We ran r2SCAN on Y2MgPt4Si3 (space group P-4m2, tetragonal) and found that its states at the Fermi level per eV per atom of its element (Y 4d) is 0.65, its states at the Fermi level per eV per atom of its element (Pt 5d) is 0.31 and its states at the Fermi level per eV per atom of its element (Si 3p) is 0.33. When HgGaBr (space group P3m1, trigonal) is calculated with r2SCAN+rVV10, the states at the Fermi level per eV per atom of its element (Hg 5d) is 0.00, the states at the Fermi level per eV per atom of its element (Ga 4s) is 0.006, the states at the Fermi level per eV per atom of its element (Ga 4p) is 0.015 and the states at the Fermi level per eV per atom of its element (Br 4p) is 0.005. We ran r2SCAN on Ag2Au (space group C2/m, monoclinic) and found that its states at the Fermi level per eV per atom of its element (Ag 4d) is 0.038 and its states at the Fermi level per eV per atom of its element (Au 5d) is 0.072. We ran r2SCAN on Na4(O2)3 (space group Cc, monoclinic) and found that its states at the Fermi level per eV per atom of its element (O 2p) is 0.35.